Computed values

When conduction-band electrons in FeSi$_4$P$_4$ (P1) is calculated with HSE06 + spin-orbit coupling, the Seebeck coefficient at 900 K (doping 1e+18 per cm³) is -650 μV/K, the Seebeck coefficient at 900 K (doping 1e+19 per cm³) is -452 μV/K, the Seebeck coefficient at 900 K (doping 1e+20 per cm³) is -262 μV/K and the Seebeck coefficient at 900 K (doping 1e+21 per cm³) is -109 μV/K.
When Mg$_2$Hf$_2$Pt$_4$SbAs$_3$ (C2) is calculated with DFT (PBEsol), the energy of formation is -0.81 eV per atom.